Computed values

Cu2SiSeS2 (space group No. 44), Se-on-S antisite, in the growth environment that most promotes this defect
functional: r2SCAN with HSE06 band edges
E_form at the VBM (q = 0): 0.12 eV

Ag8TiSe6 (space group Pmn21)
functional: r2SCAN shifted to the HSE06 gap
calculated energy difference ΔE (absorption onset minus band gap): 0.15 eV
direct absorption edge (α = 10 μm⁻¹): 1.99 eV
optical absorption coefficient for vertical transitions at a wavelength of 589 nm: 20 per μm
η_max of an ideal 0.5 μm thick solar cell (direct transitions only): 28.0 %

Y2Ru5GeSi2 (space group No. 127)
functional: r²SCAN
bare plasma frequency ω_pl: 3.21 eV
RMS Fermi velocity: 4.50 ×10⁵ m/s
figure of merit ρ_0λ: 23.2 ×10⁻¹⁶ Ω m²
minimum plasma energy ħω_p: 2.36 eV
largest principal plasma frequency: 4.45 eV
ρ × λ (best axis): 13.5 ×10⁻¹⁶ Ω m²

Sr4Ca3Cd4Sb4Te5 (space group No. 166)
functional: r2SCAN+rVV10
E_form: -1.29 eV atom⁻¹

YZrSn (space group P4/nmm)
functional: r²SCAN
interband contribution to ε_2 at 0.5 eV: 36
interband contribution to ε_2 at 0.75 eV: 25
interband contribution to ε_2 at 1 eV: 18
interband contribution to ε_2 at 1.25 eV: 16
interband contribution to ε_2 at 1.5 eV: 19
interband contribution to ε_2 at 2 eV: 18

Rb3LiPu2O9 (space group No. 164)
functional: r²SCAN
density of states effective mass for electrons: 7.1 m_0
conduction band effective density of states N_c at room temperature: 4.8e+20 per cm³
separation between the lowest conduction band and the next one of the same spin: 0.00 eV
hole mass: 3.0 m_0
m_h* (DOS): 7.3 m_0
effective DOS N_v (T = 300 K): 4.9e+20 per cm³

Cs2Ce2PaSe6 (space group No. 12)
functional: r2SCAN+rVV10
average net Bader charge per Cs atom: 0.80 e
average net Bader charge per Ce atom: 1.81 e
average net Bader charge per Pa atom: 2.12 e
average net Bader charge per Se atom: -1.23 e

Y2Pd3AlSi4 (space group P-4m2)
functional: r²SCAN
free-carrier plasma energy without interband screening: 4.18 eV
minimum principal-axis bare plasma energy ħω_p,min: 2.69 eV
lowest plasmon energy: 16.44 eV
solar energy absorption of an opaque layer: 47 %
visible light transmittance of a 10 nm film: 26 %
spectral width of the hyperbolic regime: 0.00 eV

LaCu3P2 (space group C2/m)
functional: r²SCAN
average net Bader charge per La atom: 1.63 e
average net Bader charge per Cu atom: 0.16 e
average net Bader charge per P atom: -1.06 e

Na2Ni2FeO6 (space group No. 12)
functional: HSE06
calculated lowest direct bandgap: 2.30 eV

plutonium diantimonide (PuSb2) (space group No. 64)
functional: r2SCAN+rVV10
6d orbital population per Pu atom (occupied states): 2.5
5f orbital population per Pu atom (occupied states): 5.3
occupied Pu 5f band center relative to the Fermi level: -1.06 eV
5s orbital population per Sb atom (occupied states): 1.5
occupied Sb 5s band center relative to the Fermi level: -9.08 eV
5p orbital population per Sb atom (occupied states): 3.2

MnFeIrAl (space group No. 216)
functional: r²SCAN
perceptual lightness L*: 76
colour parameter a*: 3
colour coordinate b*: -3
C*_ab: 4

AgSn2Bi (space group P21/m)
functional: PET-OMat-S (machine-learned potential)
atomic volume: 26.6 Å³/atom

MgZn3W4O16 (space group P2)
functional: GW (G0W0 from r2SCAN)
Z(VBM): 0.76
Z factor at the conduction band edge: 0.80
calculated E_gap with SO coupling: 4.73 eV

NaP (space group P212121), at 300 K
functional: r²SCAN
size of cubic forces relative to harmonic forces in per cent for classical thermal motion: 26
4ph percentage of the scattering rate of heat-carrying modes: 15
percentage of κ_lat carried by phonon coherences: 27

Sr2Fe(PO4)3 (space group No. 15)
functional: r2SCAN+U shifted to the HSE06 gap
real part of the refractive index at 589 nm with the electric field 4° off the a axis: 1.94
n(589 nm) nearly ⊥ ab: 2.90
n_b(589 nm): 3.81

C12H16O7 (space group No. 2)
functional: r2SCAN+rVV10
energy above the ground-state hull: 227 meV/atom
cohesive energy: 4.71 eV atom⁻¹
mass per unit volume: 1.49 g/cm3

Ac2MgNbO6 (space group No. 14)
functional: r²SCAN
niobium site moment: 0.43 μB

zinc-blende AlAs (space group F-43m), at 600 K
functional: r²SCAN
lattice component of thermal conductivity (κ_l): 41 W/m·K
isotopically pure lattice thermal conductivity: 41 W/m·K
polycrystalline lattice thermal conductivity (100 nm grain size): 17 W/m·K
phonon thermal diffusivity: 23 mm²/s
volumetric specific heat at constant volume: 1.75 MJ/(m³ K)
anharmonic linewidth/frequency (heat-capacity-weighted, %): 0.74

Au2SnS2 (space group No. 14)
functional: r²SCAN
atomic volume: 27.0 Å³/atom

MnNi2Pt (space group No. 123)
functional: r²SCAN
bare plasma frequency ω_pl: 5.81 eV
RMS Fermi velocity: 5.85 ×10⁵ m/s
figure of merit ρ_0λ: 9.70 ×10⁻¹⁶ Ω m²
minimum plasma energy ħω_p: 5.58 eV
largest principal plasma frequency: 5.92 eV
ρ × λ (best axis): 9.38 ×10⁻¹⁶ Ω m²

BaAm(PO4)2 (space group No. 15)
functional: r2SCAN shifted to the HSE06 gap
refractive index n for 589 nm light polarised nearly normal to the b–c plane: 2.02
n_b(589 nm): 2.33
refractive index at 589 nm at 6° to the c axis: 2.42

IrV3Te8 (space group No. 12)
functional: r2SCAN+rVV10
net magnetization: 0.00 Bohr magnetons per atom

Sc6Co2Pd (space group Immm)
functional: r²SCAN
mass per unit volume: 4.78 g/cm3